Computed values

Li3H2F [No. 164]; DFT-r2SCAN; theoretical density 1.44 g/cm^3; energy above the lowest-energy combination of other phases 11 meV/atom; crystal binding energy relative to isolated atoms 3.07 eV/atom